Q: What does HSE06 give for In2HfC in No. 194?
A: The density of states within about 0.2 eV of the Fermi level is 0.664 states/eV per atom.

Q: What does vdW-DF2 give for Ti3Si in No. 59?
A: The density of states within about 0.2 eV of the Fermi level is 0.877 states/eV per atom.

Q: What does r2SCAN+rVV10 give for Ti4NiGaC2 in No. 187?
A: The density of states within about 0.2 eV of the Fermi level is 0.440 states/eV per atom.

Q: What does r²SCAN give for Hf2Pd3Ag in No. 99 (-0.5% uniaxial strain along [001])?
A: The density of states within about 0.2 eV of the Fermi level is 0.341 states/eV per atom, the energy relative to the unstrained cell is 0.230 meV/atom and the uniaxial stress, positive in tension is -0.974 GPa.

Task: estimate the N12 result for TiPt2S5Se in No. 156 (-1% biaxial strain in the (0001) plane).
Answer: density of states within about 0.2 eV of the Fermi level 0.109 states/eV per atom

Task: estimate the PBEsol result for ordered Ti0.5Zr0.5WC2 in No. 10.
Answer: density of states within about 0.2 eV of the Fermi level 0.298 states/eV per atom, shear modulus (Hill average) 218.3 GPa, Young's modulus (Hill average) 533.0 GPa, Poisson's ratio (Hill average) 0.221, longitudinal speed of sound in a polycrystal 7.514 km/s and transverse speed of sound in a polycrystal 4.497 km/s

Q: What does LDA give for Au4InSb3 in No. 65 (-0.75% biaxial strain in the (010) plane)?
A: The density of states within about 0.2 eV of the Fermi level is 0.463 states/eV per atom.

Q: What does r²SCAN give for CaCu2GaSi in No. 107?
A: The density of states within about 0.2 eV of the Fermi level is 0.380 states/eV per atom, the Drude plasma energy (mean over directions) is 6.183 eV, the Drude plasma energy (in the basal plane) is 5.677 eV, the Drude plasma energy (along c) is 7.088 eV, the resistivity times mean free path, ρλ (mean over directions) is 10.89 10⁻¹⁶ Ω m² and the resistivity times mean free path, ρλ (in the basal plane) is 11.73 10⁻¹⁶ Ω m².

Q: What does PBEsol give for YC8 in No. 191?
A: The density of states within about 0.2 eV of the Fermi level is 0.183 states/eV per atom, the shear modulus (Hill average) is 112.6 GPa, the Young's modulus (Hill average) is 283.1 GPa, the elastic constant C11 is 771.7 GPa, the elastic constant C12 is 118.5 GPa and the elastic constant C13 is 38.77 GPa.

Q: What does HSE06 give for CaAu5Si2 in No. 71?
A: The density of states within about 0.2 eV of the Fermi level is 0.256 states/eV per atom.

Task: estimate the r2SCAN+rVV10 result for PdNi4Cu4 in I4/mmm.
Answer: density of states within about 0.2 eV of the Fermi level 0.769 states/eV per atom, spin polarisation near the Fermi level -56.41 % and largest spin moment on one atom 0.556 μB

Q: What does MVS give for CoCu2In2 in No. 156 (at 16 GPa)?
A: The density of states within about 0.2 eV of the Fermi level is 0.632 states/eV per atom and the largest spin moment on one atom is 1.156 μB.

Task: estimate the PBEsol result for Ga5N4P in No. 119 (-0.5% biaxial strain in the (001) plane).
Answer: density of states within about 0.2 eV of the Fermi level 0.052 states/eV per atom, energy relative to the unstrained cell 0.425 meV/atom and mean in-plane stress, positive in tension -1.030 GPa

Task: estimate the r²SCAN result for Cu6Sn2BiSb in No. 187 (remark: doubtful: the k-mesh, or the interpolation on it, may be too coarse).
Answer: density of states within about 0.2 eV of the Fermi level 0.312 states/eV per atom

Task: estimate the LDA result for W2N in No. 162.
Answer: density of states within about 0.2 eV of the Fermi level 0.542 states/eV per atom

Q: What does HSE06 give for HfRuSn in No. 216?
A: The density of states within about 0.2 eV of the Fermi level is 1.155 states/eV per atom and the mean Fermi velocity is 3.604 10⁵ m/s.

Q: What does HISS give for the BaRhPdSb2 (100) surface in No. 129 (9.4 Å film)?
A: The density of states within about 0.2 eV of the Fermi level is 0.542 states/eV per atom.

Experiment gives unstrained Cu (Fm-3m) a plasma energy of 9.3 eV (optical constants).
Task: estimate the WC result for fcc Cu (+1% uniaxial strain along [110]).
Answer: density of states within about 0.2 eV of the Fermi level 0.301 states/eV per atom, mean Fermi velocity 10.84 10⁵ m/s, Drude plasma energy (mean over directions) 9.017 eV and resistivity times mean free path, ρλ (mean over directions) 6.594 10⁻¹⁶ Ω m²

Task: estimate the PBEsol result for HgSn4SeTe4 in I4mm.
Answer: density of states within about 0.2 eV of the Fermi level 0.307 states/eV per atom

Task: estimate the r²SCAN result for Hf3NbC2N2 in No. 99.
Answer: density of states within about 0.2 eV of the Fermi level 0.248 states/eV per atom

Q: What does r²SCAN give for the (100) surface of Hf3C2O in C2/m (9.7 Å film)?
A: The density of states within about 0.2 eV of the Fermi level is 0.488 states/eV per atom.

Q: What does r²SCAN give for Mo3PtB4 in No. 47 (+1% uniaxial strain along [100])?
A: The density of states within about 0.2 eV of the Fermi level is 0.455 states/eV per atom, the energy relative to the unstrained cell is 0.875 meV/atom and the uniaxial stress, positive in tension is 2.892 GPa.

Q: What does r²SCAN give for AgYAl in No. 194 (on the lattice of MgYAl)?
A: The density of states within about 0.2 eV of the Fermi level is 0.555 states/eV per atom.

Task: estimate the PBEsol result for KNi2Se2 in No. 139 (at 12 GPa).
Answer: density of states within about 0.2 eV of the Fermi level 0.912 states/eV per atom, Drude plasma energy (mean over directions) 3.650 eV, Drude plasma energy (in the basal plane) 3.941 eV, Drude plasma energy (along c) 2.985 eV, resistivity times mean free path, ρλ (mean over directions) 12.11 10⁻¹⁶ Ω m² and resistivity times mean free path, ρλ (in the basal plane) 9.859 10⁻¹⁶ Ω m²